First-principles data

Crystal; Space group; Functional; Result
Sr2TiSnO6; P4/mmm, No. 123; MACE-MPA-0 (machine-learned potential); unit cell volume (10 atoms) 130.4 Å³
Sr2Ni8P; Amm2, No. 38; r2SCAN; cell volume V (22 atoms) 320.8 Å³